First-principles data

Calculations on SiO2 (P6222) with DFT-PBE yield a unit cell volume of 126.2 Å³ and a number of atoms in the cell of 9.
Calculations on MgO3Zn2 (P63mc, hexagonal) with DFT-r2SCAN yield a unit cell volume (Z = 2) of 141.7 Å³.
Calculations on Co4MgO36P12 (P1, triclinic) with r²SCAN+U yield a unit cell volume (53 atoms) of 634.4 Å³ and a volume per atom of 11.97 Å³.
Calculations on AlBiLa2O6 (P4/mmm, tetragonal) with PET-OMat-S (machine-learned potential) yield a cell volume (Z = 1) of 144.9 Å³.